compound	symmetry	method	result
La2Rh6P	Fm-3m	r2SCAN	modulus of rigidity 37.6 GPa; elastic modulus 105 GPa; Poisson ratio 0.39; crystal density 9.91 g/cm^3; bulk modulus 158 GPa; A^U 0.20
CaMg9Ga3	C2/m	r2SCAN	modulus of rigidity 23.1 GPa; elastic modulus 59.0 GPa; Poisson ratio 0.28; crystal density 2.76 g/cm^3; bulk modulus 43.8 GPa; A^U 0.24
Y4PdZn2Al	R-3m	r2SCAN	modulus of rigidity 35.8 GPa; elastic modulus 92.1 GPa; Poisson ratio 0.29; crystal density 5.71 g/cm^3; bulk modulus 71.9 GPa; A^U 0.53
Tm5Mg24	I-43m	r2SCAN	modulus of rigidity 24.2 GPa; elastic modulus 61.0 GPa; Poisson ratio 0.26; crystal density 3.40 g/cm^3; bulk modulus 42.8 GPa; A^U 0.33
K2SnTe3	Cmce	r2SCAN+rVV10	modulus of rigidity 11 GPa; elastic modulus 27 GPa
Ba2Mg3GaGe4	P-4m2	r2SCAN	modulus of rigidity 26.9 GPa; elastic modulus 68.1 GPa; Poisson ratio 0.27; crystal density 4.85 g/cm^3; bulk modulus 49.0 GPa
YCu7O12	Im-3	r2SCAN	modulus of rigidity 98.4 GPa; elastic modulus 255 GPa; Poisson ratio 0.30; crystal density 6.39 g/cm^3; bulk modulus 210 GPa; A^U 0.00
Sr2Rh2Si	C2/c	r2SCAN	modulus of rigidity 23.5 GPa; elastic modulus 62.4 GPa; Poisson ratio 0.33; crystal density 6.00 g/cm^3; bulk modulus 57.6 GPa; A^U 0.75